Simulation summary

Task: estimate the HSE06+SOC result for conduction electrons in α-Na2PtO3.
Answer: peak thermoelectric power factor per relaxation time at 300 K 9.9 ×10¹⁰ W/(m K² s), peak thermoelectric power factor per relaxation time at 600 K 21 ×10¹⁰ W/(m K² s) and peak thermoelectric power factor per relaxation time at 900 K 26 ×10¹⁰ W/(m K² s)

Q: What does r2SCAN+SOC give for holes in MgZnO2 (Pna21)?
A: The peak thermoelectric power factor per relaxation time at 300 K is 18 ×10¹⁰ W/(m K² s), the peak thermoelectric power factor per relaxation time at 600 K is 33 ×10¹⁰ W/(m K² s) and the peak thermoelectric power factor per relaxation time at 900 K is 37 ×10¹⁰ W/(m K² s).

Q: What does r2SCAN+SOC give for holes in Pb3ZrTi2O9 (Pmm2)?
A: The peak thermoelectric power factor per relaxation time at 300 K is 7.0 ×10¹⁰ W/(m K² s), the peak thermoelectric power factor per relaxation time at 600 K is 19 ×10¹⁰ W/(m K² s) and the peak thermoelectric power factor per relaxation time at 900 K is 31 ×10¹⁰ W/(m K² s).

Q: What does HSE06 give for hole carriers in Ba2SmNbO6 (Fm-3m)?
A: The peak thermoelectric power factor per relaxation time at 300 K is 34 ×10¹⁰ W/(m K² s), the peak thermoelectric power factor per relaxation time at 600 K is 65 ×10¹⁰ W/(m K² s) and the peak thermoelectric power factor per relaxation time at 900 K is 89 ×10¹⁰ W/(m K² s).

Q: What does r2SCAN+SOC give for hole carriers in half-Heusler NdPdBi (remark: The undoped crystal's own electrons and holes change the coefficient by 10 μV/K or more up to 10¹⁹ per cm³ at 300 K, up to 10¹⁹ at 600 K and up to 10²⁰ at 900 K, and the second set's often at heavier doping and lower temperature too. Those values, of which some even have their sign reversed, hang on the gap, and on giving electrons and holes the same relaxation time. In the DFT code and without spin-orbit coupling, HSE06 gives these bands a gap of 0.35 eV)?
A: The peak thermoelectric power factor per relaxation time at 300 K is 4.2 ×10¹⁰ W/(m K² s), the peak thermoelectric power factor per relaxation time at 600 K is 11 ×10¹⁰ W/(m K² s) and the peak thermoelectric power factor per relaxation time at 900 K is 18 ×10¹⁰ W/(m K² s).

Q: What does r2SCAN+SOC give for holes in Ca2BiScO6 (P21/c)?
A: The peak thermoelectric power factor per relaxation time at 300 K is 19 ×10¹⁰ W/(m K² s).

Q: What does HSE06+SOC give for conduction electrons in BaAs2O6 (P-31m)?
A: The peak thermoelectric power factor per relaxation time at 300 K is 2.8 ×10¹⁰ W/(m K² s), the peak thermoelectric power factor per relaxation time at 600 K is 7.7 ×10¹⁰ W/(m K² s) and the peak thermoelectric power factor per relaxation time at 900 K is 14 ×10¹⁰ W/(m K² s).

Task: estimate the HSE06+SOC result for hole carriers in RhSbSe (P213).
Answer: peak thermoelectric power factor per relaxation time at 300 K 25 ×10¹⁰ W/(m K² s), peak thermoelectric power factor per relaxation time at 600 K 64 ×10¹⁰ W/(m K² s) and peak thermoelectric power factor per relaxation time at 900 K 92 ×10¹⁰ W/(m K² s)

Q: What does r2SCAN+SOC give for hole carriers in ordered SrTe0.5S0.5 (R-3m)?
A: The (S²σ/τ)_max at T = 900 K subject to abs(S) ≥ 100 μV/K is 18 ×10¹⁰ W/(m K² s).

Q: What does HSE06+SOC give for holes in LaMg3Sb3 (R-3)?
A: The peak thermoelectric power factor per relaxation time at 300 K is 3.3 ×10¹⁰ W/(m K² s), the peak thermoelectric power factor per relaxation time at 600 K is 11 ×10¹⁰ W/(m K² s) and the peak thermoelectric power factor per relaxation time at 900 K is 21 ×10¹⁰ W/(m K² s).

Task: estimate the HSE06+SOC result for conduction electrons in CsC2N5 (C2/c).
Answer: peak thermoelectric power factor per relaxation time at 300 K 8.0 ×10¹⁰ W/(m K² s), peak thermoelectric power factor per relaxation time at 600 K 10 ×10¹⁰ W/(m K² s) and peak thermoelectric power factor per relaxation time at 900 K 12 ×10¹⁰ W/(m K² s)

Task: estimate the r2SCAN+SOC result for conduction electrons in MgHg2CdTe4 (I-42m) (remark: The undoped crystal's own electrons and holes change the coefficient by 10 μV/K or more up to 10¹⁸ per cm³ at 900 K, and the second set's often at heavier doping and lower temperature too. Those values hang on the gap, and on giving electrons and holes the same relaxation time. r2SCAN usually makes a gap too narrow. HSE06 gives these bands a gap of 0.85 eV).
Answer: (S²σ/τ)_max at T = 600 K subject to abs(S) ≥ 100 μV/K 2.6 ×10¹⁰ W/(m K² s) and (S²σ/τ)_max at T = 900 K subject to abs(S) ≥ 100 μV/K 6.9 ×10¹⁰ W/(m K² s)

Q: What does HSE06+SOC give for hole carriers in Mg3WN4 (Pmn21)?
A: The peak thermoelectric power factor per relaxation time at 300 K is 19 ×10¹⁰ W/(m K² s), the peak thermoelectric power factor per relaxation time at 600 K is 34 ×10¹⁰ W/(m K² s) and the peak thermoelectric power factor per relaxation time at 900 K is 40 ×10¹⁰ W/(m K² s).

Task: estimate the HSE06+SOC result for hole carriers in Cs2PtH6 (Fm-3m).
Answer: peak thermoelectric power factor per relaxation time at 300 K 12 ×10¹⁰ W/(m K² s), peak thermoelectric power factor per relaxation time at 600 K 17 ×10¹⁰ W/(m K² s) and peak thermoelectric power factor per relaxation time at 900 K 18 ×10¹⁰ W/(m K² s)

Q: What does HSE06+SOC give for conduction electrons in layered perovskite La2Ag2Ti3O10?
A: The (S²σ/τ)_max at T = 300 K subject to abs(S) ≥ 100 μV/K is 4.1 ×10¹⁰ W/(m K² s), the (S²σ/τ)_max at T = 600 K subject to abs(S) ≥ 100 μV/K is 7.9 ×10¹⁰ W/(m K² s) and the (S²σ/τ)_max at T = 900 K subject to abs(S) ≥ 100 μV/K is 13 ×10¹⁰ W/(m K² s).

Q: What does HSE06+SOC give for holes in NaMgF3 (Cmcm)?
A: The peak thermoelectric power factor per relaxation time at 300 K is 23 ×10¹⁰ W/(m K² s), the peak thermoelectric power factor per relaxation time at 600 K is 33 ×10¹⁰ W/(m K² s) and the peak thermoelectric power factor per relaxation time at 900 K is 33 ×10¹⁰ W/(m K² s).

Task: estimate the HSE06+SOC result for conduction electrons in HgBeS2 (I-42d).
Answer: peak thermoelectric power factor per relaxation time at 300 K 2.0 ×10¹⁰ W/(m K² s), peak thermoelectric power factor per relaxation time at 600 K 5.5 ×10¹⁰ W/(m K² s) and peak thermoelectric power factor per relaxation time at 900 K 9.8 ×10¹⁰ W/(m K² s)

Task: estimate the r2SCAN+SOC result for hole carriers in Cu2CdSnTe3S (Cm) (remark: The undoped crystal's own electrons and holes change the coefficient by 10 μV/K or more up to 10¹⁸ per cm³ at 300 K, up to 10¹⁹ at 600 K and up to 10²⁰ at 900 K, and the second set's often at heavier doping and lower temperature too. Those values, of which some even have their sign reversed, hang on the gap, and on giving electrons and holes the same relaxation time. r2SCAN usually makes a gap too narrow. HSE06 gives these bands a gap of 0.62 eV).
Answer: (S²σ/τ)_max at T = 300 K subject to abs(S) ≥ 100 μV/K 5.2 ×10¹⁰ W/(m K² s) and (S²σ/τ)_max at T = 600 K subject to abs(S) ≥ 100 μV/K 24 ×10¹⁰ W/(m K² s)

Task: estimate the HSE06+SOC result for hole carriers in Al7BN8 (Cm).
Answer: peak thermoelectric power factor per relaxation time at 300 K 11 ×10¹⁰ W/(m K² s), peak thermoelectric power factor per relaxation time at 600 K 36 ×10¹⁰ W/(m K² s) and peak thermoelectric power factor per relaxation time at 900 K 58 ×10¹⁰ W/(m K² s)

Q: What does r2SCAN+SOC give for holes in Cu3SbS3 (P212121) (remark: The undoped crystal's own electrons and holes change the coefficient by 10 μV/K or more up to 10¹⁸ per cm³ at 900 K, and the second set's often at heavier doping and lower temperature too. Those values hang on the gap, and on giving electrons and holes the same relaxation time. r2SCAN usually makes a gap too narrow. HSE06 gives these bands a gap of 1.93 eV)?
A: The (S²σ/τ)_max at T = 300 K subject to abs(S) ≥ 100 μV/K is 8.0 ×10¹⁰ W/(m K² s).

Task: estimate the HSE06+SOC result for hole carriers in BaMg3TiN4 (Cm).
Answer: peak thermoelectric power factor per relaxation time at 300 K 11 ×10¹⁰ W/(m K² s), peak thermoelectric power factor per relaxation time at 600 K 30 ×10¹⁰ W/(m K² s) and peak thermoelectric power factor per relaxation time at 900 K 39 ×10¹⁰ W/(m K² s)

Task: estimate the r2SCAN+SOC result for holes in Mg2Ta2O7 (P-1).
Answer: peak thermoelectric power factor per relaxation time at 300 K 13 ×10¹⁰ W/(m K² s), peak thermoelectric power factor per relaxation time at 600 K 24 ×10¹⁰ W/(m K² s) and peak thermoelectric power factor per relaxation time at 900 K 28 ×10¹⁰ W/(m K² s)

Q: What does r2SCAN+SOC give for conduction electrons in Ca5(BO3)3F (Cm)?
A: The peak thermoelectric power factor per relaxation time at 300 K is 3.2 ×10¹⁰ W/(m K² s), the peak thermoelectric power factor per relaxation time at 600 K is 8.5 ×10¹⁰ W/(m K² s) and the peak thermoelectric power factor per relaxation time at 900 K is 14 ×10¹⁰ W/(m K² s).

Task: estimate the HSE06+SOC result for holes in M'-YTaO4 (P2/c).
Answer: peak thermoelectric power factor per relaxation time at 300 K 7.0 ×10¹⁰ W/(m K² s), peak thermoelectric power factor per relaxation time at 600 K 22 ×10¹⁰ W/(m K² s) and peak thermoelectric power factor per relaxation time at 900 K 34 ×10¹⁰ W/(m K² s)